{"formula": "BaTi2N2Se2", "sg": "Immm", "xc": "HSE06", "unit cell volume [Å³]": 256.2, "number of atoms in the cell": 14, "volume per atom [Å³]": 18.30}
{"formula": "HfTaSi", "sg": "Pnma", "xc": "PBE", "unit cell volume [Å³]": 212.2, "number of formula units Z": 4}
{"formula": "Ga3AlTeSe3", "sg": "P3m1", "xc": "rev-vdW-DF2", "cell volume V [Å³]": 422.8, "number of formula units Z": 2, "volume per atom [Å³]": 26.43}
{"formula": "AlBi2FeO6", "sg": "R3", "xc": "PET-OMat-S (machine-learned potential)", "conventional cell volume (hexagonal axes, Z = 3) [Å³]": 364.2}
{"formula": "ordered Hf0.75Zr0.25N", "sg": "Pm-3m", "xc": "r2SCAN", "conventional cell volume (8 atoms) [Å³]": 92.98, "volume per atom [Å³]": 11.62}
{"formula": "SrCdZn2In", "sg": "Imm2", "xc": "HSEsol", "unit-cell volume [Å³]": 231.5, "number of formula units Z": 2}
{"formula": "Re2RuIr", "sg": "P-6m2", "xc": "r2SCAN", "unit cell volume [Å³]": 56.80, "number of atoms in the cell": 4}
{"formula": "Ruddlesden-Popper Ba2ZrO4", "sg": "I4/mmm", "xc": "r2SCAN+D3(BJ)", "unit-cell volume (Z = 2) [Å³]": 235.0}
{"formula": "Ta2W2TiC5", "sg": "I4/mmm", "xc": "PET-MAD-S 1.6 (machine-learned potential)", "volume of the unit cell (20 atoms) [Å³]": 212.0, "volume per atom [Å³]": 10.60}
{"formula": "Sr7CaTi12O32", "sg": "Cm", "xc": "HSE06", "cell volume [Å³]": 1363, "number of formula units Z": 2}
{"formula": "Ca5H", "sg": "R-3m", "xc": "r2SCAN+rVV10", "volume of the conventional unit cell (hexagonal axes) [Å³]": 605.9, "number of formula units Z": 3, "volume per atom [Å³]": 33.66}
{"formula": "BaPbRhGe2", "sg": "I4mm", "xc": "LDA", "unit cell volume (Z = 2) [Å³]": 225.8, "volume per atom [Å³]": 22.58}